formula, symmetry, case, functional, result
KCr3SeS4, C2/m, -, r2SCAN, calculated smallest direct gap 1.02 eV
ScBe, Pm-3m, -, PBEsol, ωln 28.6 meV; λL (clean limit) 53 nm; ξ_clean 153 nm; superconducting gap anisotropy on the Fermi surface 87 %; twice the first moment of the Eliashberg function α²F(ω) 618 meV²
In₄P₃Bi, P4̄3m, -, LDA, volume per atom 27 Å^3/atom
SnHfO₄, P2₁/c, "(001) slab, 5.3 Å thick", PBE0@PBE, surface ionization potential (IP) 8.5 eV